According to DFT (LDA), PdPtTi2 (Cmmm, no. 65) has a cell volume of 116.8 Å³ and a number of formula units Z of 2.

At the SevenNet-0 (machine-learned potential) level, Co9Mo (P-6m2, no. 187) shows a cell volume (Z = 1) of 115.7 Å³.

According to DFT-HSE06, AlZn2AgO4 (I-42m, no. 121) has a cell volume of 195.7 Å³ and a number of atoms in the cell of 16.

At the LDA+U level, CuScO2 (C2/m, no. 12) shows a cell volume (Z = 2) of 97.90 Å³.

According to SevenNet-l3i5 (machine-learned potential), Zr3Si3N8 (R3, no. 146) has a cell volume (hexagonal axes) of 500.4 Å³, a number of formula units Z of 3 and a volume per atom of 11.91 Å³.

At the GFN1-xTB (tight binding) level, B5N4Sb (Imm2, no. 44) shows a cell volume of 158.6 Å³, a number of atoms in the cell of 20 and a volume per atom of 7.931 Å³.

According to PET-OMat-S (machine-learned potential), MgScHfFe (P4mm) has a cell volume of 77.48 Å³ and a number of formula units Z of 1.

At the MACE-MPA-0 (machine-learned potential) level, Ga2CuPd3 (P4/mmm, no. 123) shows a cell volume (6 atoms) of 87.17 Å³.

At the r²SCAN+D3(BJ)-ATM level, Hf3SnS8 (P-3m1) shows a cell volume of 273.8 Å³, a number of formula units Z of 1 and a volume per atom of 22.82 Å³.

At the PET-OMATPES (a learned potential that was trained on r²SCAN), at its own relaxed structure and not DFT's level, Ni2Si (Pnma) shows a cell volume (12 atoms) of 127.8 Å³ and a volume per atom of 10.65 Å³.

According to DFT-PBE, wurtzite indium phosphide (P63mc, no. 186) has a cell volume of 105.5 Å³ and a number of formula units Z of 2.

According to PET-OMat-S (machine-learned potential), rock salt titanium nitride has a cell volume (Z = 4) of 76.99 Å³.

At the DFT (LDA) level, SnGa2MgN4 (I-42m, no. 121) shows a cell volume of 197.2 Å³ and a number of formula units Z of 2.

According to vdW-DF3-opt1, HfTi2 (P-6m2) has a cell volume (3 atoms) of 54.17 Å³.

According to PBE+D3, B1 rubidium chloride has a cell volume of 302.2 Å³, a number of atoms in the cell of 8 and a volume per atom of 37.77 Å³.

According to rVV10, AlGaGe2Se2 (P2/m) has a cell volume of 304.4 Å³, a number of formula units Z of 2 and a volume per atom of 25.36 Å³.

According to DFT-PBEsol, PbSi2C3 (P3m1, no. 156) has a cell volume of 76.23 Å³, a number of atoms in the cell of 6 and a volume per atom of 12.71 Å³.

According to DFT-r2SCAN, Mn6MgSe5Te2 (R3m, no. 160) has a cell volume (hexagonal axes) of 1167 Å³, a number of formula units Z of 3 and a volume per atom of 27.79 Å³.

According to r²SCAN+U, WMn2F7 (C2, no. 5) has a cell volume of 556.0 Å³, a number of atoms in the cell of 40 and a volume per atom of 13.90 Å³.

At the r²SCAN+D3(BJ) level, BiI2 (C2/m, no. 12) shows a cell volume of 501.3 Å³, a number of formula units Z of 4 and a volume per atom of 41.78 Å³.

According to PET-OMat-S (machine-learned potential), Pt3NiRh3 (Cmcm, no. 63) has a cell volume (Z = 4) of 401.0 Å³.

At the r²SCAN+U+rVV10 level, KTl2CuCl5 (I4cm) shows a cell volume of 952.6 Å³ and a number of formula units Z of 4.

At the DFT-HSE06 level, CuTi3 (Immm, no. 71) (remark: doubtful: it relaxed to a cell whose proportions differ from the given one's by over 8%) shows a cell volume (8 atoms) of 126.4 Å³.

At the DFT-PBEsol level, LaYO2 (Pnma) shows a cell volume (16 atoms) of 340.5 Å³.

According to rigid-ion Morse (force field), SnSiO4 (P21/c, no. 14) has a cell volume of 120.8 Å³ and a number of atoms in the cell of 12.

At the r²SCAN+rVV10 level, chalcopyrite copper aluminum disulfide shows a cell volume of 290.9 Å³ and a number of atoms in the cell of 16.

At the SevenNet-l3i5 (machine-learned potential) level, AlLa3 (Pm-3m, no. 221) shows a cell volume (Z = 1) of 123.2 Å³.

According to DFT-PBE, Ba6Al4B14O33 (P-1, no. 2) has a cell volume of 1476 Å³, a number of atoms in the cell of 114 and a volume per atom of 12.95 Å³.

According to PET-OMAD-S+D3(BJ) (machine-learned potential), monoclinic InSe (C2/m) has a cell volume (Z = 4) of 190.3 Å³.

According to DFT-r2SCAN, Ni2SnSe3 (P-3m1, no. 164) has a cell volume of 229.1 Å³, a number of formula units Z of 2 and a volume per atom of 19.09 Å³.

At the DFT-r2SCAN level, In3AlP4 (Pm) shows a cell volume (8 atoms) of 194.6 Å³ and a volume per atom of 24.33 Å³.

According to DFT-r2SCAN, Al3InN4 (Pc, no. 7) has a cell volume of 369.3 Å³, a number of formula units Z of 4 and a volume per atom of 11.54 Å³.